DFT results

According to r2SCAN+U+rVV10, BrCl₂KNi (space group P4/mmm) has a conventional cell volume (5 atoms) of 117.5 Å³.